Task: estimate the G0W0+BSE result for C₂Cl₄S₂ [#14].
Answer: ground-state direct-exciton binding energy 2.078 eV, energy of the lowest optically active exciton 4.316 eV and BSE refractive index at 589 nm 1.926

Q: What does HSE06+BSE give for BSiPN4 [R3] (+4.5% biaxial strain in the (10-10) plane, other dimensions held)?
A: The ground-state direct-exciton binding energy is 0.768 eV, the energy of the lowest optically active exciton is 4.879 eV and the BSE refractive index at 589 nm is 2.063.

Task: estimate the HSE06+BSE result for CsKZrF₆ [#149].
Answer: ground-state direct-exciton binding energy 3.837 eV, energy of the lowest optically active exciton 6.059 eV and BSE refractive index at 589 nm 1.475

Task: estimate the G0W0+BSE result for Ba₂Nb₂O₇ [#12] (+3% uniaxial strain along [010], other dimensions held).
Answer: ground-state direct-exciton binding energy 1.670 eV, energy of the lowest optically active exciton 4.287 eV and BSE refractive index at 589 nm 1.886